With PBEsol+DMFT, we obtain for CaNiGe (space group P4/nmm) an electronic heat capacity coefficient γ of 6.294 mJ/(mol K²).